{"formula": "Nb4AlC3(0001)/Ag2SiS3(001) junction", "xc": "r2SCAN+rVV10", "shortest nearest-neighbour distance across the interface [Å]": 2.47, "interface dipole [eV]": 0.21}
{"formula": "YAg(110)/indium antimonide (110) junction", "xc": "r2SCAN+rVV10", "shortest nearest-neighbour distance across the interface [Å]": 2.79, "interface dipole [eV]": -0.93}
{"formula": "hafnium(10-10)/magnesium germanium nitride (100) junction", "xc": "r2SCAN+rVV10", "shortest nearest-neighbour distance across the interface [Å]": 2.00, "interface dipole [eV]": 0.298}
{"formula": "CoPt(100)/Bi2Se3O10(100) junction", "xc": "r2SCAN+rVV10", "shortest nearest-neighbour distance across the interface [Å]": 1.83, "interface dipole [eV]": -2.28}